{"compound": "orthorhombic ZrCoSi", "space_group": "Pnma", "system": "(100) in-plane biaxial strain of -3%", "method": "r2SCAN meta-GGA", "volume [Å³ per atom]": 14}